First-principles data

When K3Au2I (P4/mmm) is calculated with SevenNet-0 (machine-learned potential), the conventional cell volume is 212.7 Å³ and the number of formula units Z is 1.

We ran PET-OMat-S+D3(BJ) (machine-learned potential) on In2S3 (Cmc21) and found that its conventional cell volume (20 atoms) is 473.7 Å³.

We ran r2SCAN on MgTa2Pd9 (I4/mmm) and found that its conventional cell volume is 367.0 Å³ and its number of formula units Z is 2.

We ran r2SCAN on BaPtIrGa2 (I-4m2) and found that its conventional cell volume (10 atoms) is 210.0 Å³.